crystal, space group, theory, energy above hull [meV/atom], cohesive energy [eV/atom], states at Fermi level [per eV per atom], unenhanced Sommerfeld coefficient [mJ/(mol K²)], density [g/cm³]
Sc2ZrIn, I-4m2, DFT-r2SCAN, 54, 4.34, 0.34, 3.20, 5.36